First-principles data

## SnAg₃P₇ in #11
GW (G0W0 from r²SCAN) results
computed band gap: 0.98 eV

## In₄ZnAs₄S in #160
HSE results
computed band gap: 0.58 eV

## Sm₄NdN₅ in #79
r²SCAN results
remark: 4f levels left out
computed band gap: 0.20 eV

## HfTe₂O₈ in #4
DD-r²SCANH with spin-orbit coupling results
computed band gap: 3.93 eV

## AlZnTa in #63
r²SCAN results
computed band gap: 0.00 eV

## Os₈Ta₂₁C₁₈ in #2, spin-unpolarized
r²SCAN results
computed band gap: 0.00 eV

## La4B2N5 in C2/m
r²SCAN results
computed band gap: 0.00 eV

## Cs4BaF6 in R-3c
HSE results
computed band gap: 7.47 eV

## CdSr₂I₆ in #162, pressure: 1.5 GPa
HSE06+D3 results
computed band gap: 3.22 eV

## Bi₂Sn₃Se₆ in #162
LAK results
remark: doubtful: the cell's symmetry or starting geometry may have kept it from a lower structure
computed band gap: 0.00 eV

## NiLaF₅ in #15
r²SCAN+U results
computed band gap: 5.27 eV

## CsKSn2O3 in C2
HSE results
computed band gap: 2.16 eV